| compound | symmetry | functional | result |
|---|---|---|---|
| MgTiCuZn | F-43m | SevenNet-l3i5 (machine-learned potential) | unit cell volume (16 atoms) 248.2 Å³ |
| NaBeSb | P4/nmm | r²SCAN | unit cell volume (Z = 2) 128.2 Å³ |
| scheelite-type SrMoO<sub>4</sub> | I4<sub>1</sub>/a | r²SCAN | unit cell volume (24 atoms) 350.9 Å³ |
| Lu<sub>5</sub>Ir<sub>3</sub> | P6<sub>3</sub>/mcm | r²SCAN | unit cell volume (Z = 2) 345.1 Å³; volume per atom 21.57 Å³ |
| ilmenite CdTiO3 | R-3 | SevenNet-l3i5 (machine-learned potential) | unit cell volume (hexagonal axes) 368.1 Å³; number of formula units Z 6 |
| CdIn | Fd-3m | optB88-vdW | unit cell volume (Z = 8) 410.6 Å³; volume per atom 25.66 Å³ |
| CaZnSn<sub>2</sub>O<sub>6</sub> | R3 | SevenNet-l3i5 (machine-learned potential) | unit cell volume (hexagonal axes, Z = 3) 387.8 Å³ |
| Ta4B3 | I-43d | r²SCAN | unit cell volume (Z = 4) 353.9 Å³ |
| LiAgC<sub>2</sub> | P-6m2 | r2SCAN+D4 | unit cell volume 64.24 Å³; number of atoms in the cell 4 |
| Pb<sub>2</sub>ScTaO<sub>6</sub> | Pmm2 | r²SCAN | unit cell volume (10 atoms) 138.2 Å³ |
| Ga<sub>3</sub>AlAs<sub>4</sub> | Pm | GGA-PBEsol | unit cell volume 363.7 Å³; number of formula units Z 2 |
| Ca<sub>3</sub>RuN<sub>3</sub> | Cmcm | r²SCAN | unit cell volume (28 atoms) 437.6 Å³ |
| Ag3Au5 | Cmmm | r²SCAN | unit cell volume (16 atoms) 278.2 Å³ |
| NaSrNi<sub>2</sub>Ti<sub>8</sub>N<sub>12</sub> | C2/m | r²SCAN | unit cell volume 522.7 Å³; number of atoms in the cell 48 |
| VPdPt | Cmcm | r²SCAN | unit cell volume (12 atoms) 174.2 Å³ |
| Ba<sub>2</sub>Bi<sub>3</sub> | Immm | r2SCAN+rVV10 | unit cell volume (Z = 2) 385.9 Å³; volume per atom 38.59 Å³ |